According to r²SCAN, for the best-conducting or the mean polarisation, NaSrB12 (space group Fm-3m, #225) has a ħω_p of the lowest plasmon (most conductive polarisation or polarisation average) of 1.67 eV.

At the r²SCAN, for the best-conducting or the mean polarisation level, SnAsTe3 (space group R3m, #160) (remark: above a zero of ε1 at 0.47 eV that is too damped to count) shows a ħω_p of the lowest plasmon (most conductive polarisation or polarisation average) of 16.83 eV.

At the r²SCAN, for the best-conducting or the mean polarisation level, Ti5Tl (space group Cmmm, #65) (remark: above a zero of ε1 at 0.37 eV that is too damped to count) shows a ħω_p of the lowest plasmon (most conductive polarisation or polarisation average) of 16.58 eV.

At the r²SCAN, for the best-conducting or the mean polarisation level, MgNiSn (space group F-43m, #216) (remark: above a zero of ε1 at 2.86 eV that is too damped to count) shows a ħω_p of the lowest plasmon (most conductive polarisation or polarisation average) of 14.39 eV.

At the r²SCAN, for the best-conducting or the mean polarisation level, Zr2ZnN (space group P6_3/mmc, #194) (remark: above a zero of ε1 at 0.77 eV that is too damped to count) shows a ħω_p of the lowest plasmon (most conductive polarisation or polarisation average) of 15.10 eV.

At the r²SCAN, for the best-conducting or the mean polarisation level, Ca5Pd6Ge6 (space group Im-3m) (remark: above a zero of ε1 at 1.30 eV that is too damped to count) shows a ħω_p of the lowest plasmon (most conductive polarisation or polarisation average) of 14.00 eV.

At the r²SCAN+rVV10, for the best-conducting or the mean polarisation level, Li6Cu2ZnGe3 (space group Imm2, #44) shows a ħω_p of the lowest plasmon (most conductive polarisation or polarisation average) of 2.02 eV.

At the r²SCAN+rVV10, for the best-conducting or the mean polarisation level, K3Mo2O7 (space group I4/mmm) shows a ħω_p of the lowest plasmon (most conductive polarisation or polarisation average) of 1.50 eV.

According to r²SCAN+rVV10, for the best-conducting or the mean polarisation, Mg4Cu3ZnGe4 (space group P-43m, #215) has a ħω_p of the lowest plasmon (most conductive polarisation or polarisation average) of 1.97 eV.

According to r²SCAN+rVV10, for the best-conducting or the mean polarisation, ScRh6P4 (space group P-6, #174) (remark: above a zero of ε1 at 0.89 eV that is too damped to count) has a ħω_p of the lowest plasmon (most conductive polarisation or polarisation average) of 21.85 eV.

At the r²SCAN+rVV10, for the best-conducting or the mean polarisation level, NaSc2HfO2N2 (space group R-3m, #166) (remark: above a zero of ε1 at 1.58 eV that is too damped to count) shows a ħω_p of the lowest plasmon (most conductive polarisation or polarisation average) of 2.31 eV.

According to r²SCAN, for the best-conducting or the mean polarisation, NiSb2 (space group Pnnm) (remark: above a zero of ε1 at 1.00 eV that is too damped to count) has a ħω_p of the lowest plasmon (most conductive polarisation or polarisation average) of 17.03 eV.